Simulation summary

| compound | space group | method | conventional cell volume [Å³] | number of formula units Z |
|---|---|---|---|---|
| CdPb3Se4 | P4/mmm | r²SCAN | 224.2 | 1 |